Compound & Space group & Case & Method & Result \\
\hline
rhombohedral CaGdPTe & No. 160 & - & HSE06+SOC & maximum spin magnetic moment on a single atom 6.841 μB; maximum absolute local orbital moment 0.008 μB \\
hexagonal KTl & No. 194 & Au_Tl defect (site 1 of 2), substituted fraction x = 1/16 & DFT (r2SCAN) & maximum spin magnetic moment on a single atom 0.128 μB \\